Formula  Space group  Method  Result
SiO2  Cc  r²SCAN+rVV10  unit cell volume 345.4 Å³; number of atoms in the cell 24
Cr2B  I4/mcm  SevenNet-l3i5 (machine-learned potential)  unit-cell volume (Z = 4) 113.0 Å³; volume per atom 9.420 Å³
BaBiO3  Pm-3m  WC  volume of the conventional unit cell 84.32 Å³; number of atoms in the cell 5
CaNaO$_2$  P4/mmm  PBEsol  unit cell volume 53.35 Å³; number of atoms in the cell 4; volume per atom 13.34 Å³
Nb$_3$SnS$_6$  P6$_3$22  PBEsol  cell volume V 411.5 Å³; number of formula units Z 2
Sm$_2$CrMoO$_8$  I-4m2  PBEsol  cell volume V (Z = 2) 351.8 Å³; volume per atom 14.66 Å³
thiospinel magnesium thiochromite  -  r²SCAN  volume of the unit cell 1055 Å³; number of atoms in the cell 56; volume per atom 18.84 Å³
ordered GeS$_{0.5}$Se$_{0.5}$  P2$_1$/m  LDA  unit cell volume 160.8 Å³; number of atoms in the cell 8
Mg2HfO4  C2/m  r²SCAN  cell volume V (Z = 2) 176.8 Å³
ordered InP$_{0.5}$As$_{0.5}$  P-4m2  PW91  conventional cell volume 113.8 Å³; number of atoms in the cell 4
L21 Pd$_2$TiIn  -  PBE  volume of the conventional unit cell 269.1 Å³; number of formula units Z 4; volume per atom 16.82 Å³
Zn$_{16}$Al$_{16}$O$_{15}$N$_{16}$S  Cm  r²SCANh  unit cell volume (128 atoms) 1428 Å³
ScMn$_2$Al$_5$  I4/mmm  r²SCAN  unit cell volume (16 atoms) 247.5 Å³
InNbS$_4$  P2/c  r²SCAN  unit cell volume (12 atoms) 260.0 Å³
BaCa4TeSe4  C2/m  PET-OMAD-S (machine-learned potential)  cell volume V 567.0 Å³; number of formula units Z 2
Ba2ZnSb2  Ibam  PBE  conventional cell volume 720.3 Å³; number of formula units Z 4